First-principles data

[r²SCAN] CrMnFe (space group I4mm): position of the reflectivity dip = 520 nm, dip reflectivity R_dip = 52 %